## MnFe(BO3)2 in P-1, (11-1) face, terminated by 2 O over MnFeB2O2
r²SCAN+U results
outer atoms move out from slab middle (O): -0.07 Å

## Sr2PdO3(001) [Immm]/InN(10-10) [P6_3mc] heterointerface
r²SCAN+rVV10 with HSE06 band edges results
valence offset (film less substrate): -0.27 eV
conduction offset (film less substrate): 1.07 eV